First-principles data

PBEsol predicts that AlNi<sub>2</sub>Pd (P4/mmm, no. 123) has a unit-cell volume (Z = 1) of 48.30 Å³.
LAK predicts that rock-salt BaS (Fm-3m) has a unit-cell volume of 271.5 Å³, a number of atoms in the cell of 8 and a volume per atom of 33.94 Å³.